DFT results

Crystal & Space group & Method & Width of the hyperbolic frequency range [eV] & avg. Im ε_inter for λ from 800 to 2500 nm \\
\hline
MgIn2Ge & P4/mmm, #123 & r2SCAN & 0.00 & 53 \\
Sr3Cu2In9 & Immm, #71 & r2SCAN & 0.00 & 43 \\